Simulation summary

| Crystal | Symmetry | Functional | Result |
|---|---|---|---|
| K2TlPO4 | I-42m | hybrid DFT (HSE06) | cell volume V (16 atoms) 290.6 Å³ |
| CsUO3Cl | P21/m | DFT (PBEsol) | unit cell volume (Z = 2) 268.5 Å³ |
| Ba4Ru3O10 | Cmce | r2SCAN, at 300 K with vibrations | cell volume V 1020 Å³; number of formula units Z 4 |
| CaAlSiH | P3m1 | DFT (r2SCAN) | conventional cell volume 69.76 Å³; number of formula units Z 1 |
| InGa3Te3S | P3m1 | r2SCAN+D3(BJ) | volume of the unit cell 235.7 Å³; number of formula units Z 1 |
| PdO2F | C2221 | DFT (r2SCAN) | conventional cell volume 184.0 Å³; number of atoms in the cell 16; volume per atom 11.50 Å³ |
| TaWS4 | P-3m1 | PBE+D3(BJ) | unit cell volume (12 atoms) 217.3 Å³; volume per atom 18.11 Å³ |
| Ta4Nb2Fe7H3 | R32 | DFT (r2SCAN) | unit cell volume (hexagonal axes) 593.3 Å³; number of atoms in the cell 48 |